First-principles data

1. intermetallic ScHfCoNi (F-43m, no. 216): r²SCAN incompressibility 127 GPa
2. m-HfO2, complex of a Zr atom occupying a Hf lattice site and a Sr atom occupying a Hf lattice site: HSE magnetic moment (q = 0) 0 μ_B, magnetic moment (q = -1) 1 μ_B, magnetic moment (q = -2) 0 μ_B
3. MgCd2ZnSO3 (Pm, no. 6): GGA-PBEsol ΔE_f -1.38 eV per atom
4. CaCoPdSi2 (I-4m2): r²SCAN average partial charge on calcium by Bader partitioning 1.40 e, average partial charge on cobalt by Bader partitioning -0.24 e, average partial charge on palladium by Bader partitioning -1.07 e, average partial charge on silicon by Bader partitioning -0.04 e
5. intermetallic ZrTiTaNb (F-43m, no. 216): r²SCAN volume-normalized absorption cross section of a small nanosphere in water (400–700 nm) 16 μm²/μm³, volume-normalized absorption cross section of a small nanosphere in water (700–1350 nm) 5.0 μm²/μm³
6. hexagonal BN(0001)/triclinic Te3SeO8(001) stack: r2SCAN+rVV10 separation work 0.27 J/m^2, shortest interatomic distance across the interface 2.92 Å, potential step due to the interface dipole -0.06 eV
7. K2NiF4-type Rb2MgF4 (I4/mmm, no. 139), uniaxial strain ∥ [100]: +1%: r2SCAN+D3(BJ) E_strain 0.271 meV/atom, axial stress under uniaxial loading (tensile positive) 0.801 GPa
8. RbNa2GeF8 (P2/m, no. 10): r²SCAN number of 2p electrons per fluorine atom in filled states 5.6, band center ε_2p − E_VBM of occupied F states -1.30 eV
9. platinum boride (PtB) (I4/mmm, no. 139), (1 0 0) surface plane, 3.8 Å thick: HISS+SOC (remark: doubtful) density of states within about 0.2 eV of the Fermi energy 0.323 states/eV per atom
10. Cr2Pt8P (P4/mmm): r²SCAN magnetization 0.43 T, spin polarization ratio at the Fermi level 53 %
11. magnesium iron oxide (MgFe2O4) (Cmcm, no. 63): r2SCAN+U shifted to the HSE06 gap refractive index in the long-wavelength limit 2.22, high-frequency dielectric constant 4.91, index of refraction at 589 nm 2.33, long-wavelength refractive-index anisotropy 0.044, birefringence at a wavelength of 589 nm 0.063, E_onset (direct absorption, α = 1/μm) 3.20 eV [expt.: MgFe2O4 (spinel, Fd-3m): refractive index = 2.35 (at 589 nm)]
12. niobium nickel silicide (NbNiSi3) (Cmmm, no. 65), uniaxial strain ∥ [001]: +0.8%: HSE density of states within about 0.2 eV of the Fermi energy 0.400 states/eV per atom, E_strain 0.610 meV/atom, axial stress under uniaxial loading (tensile positive) 1.804 GPa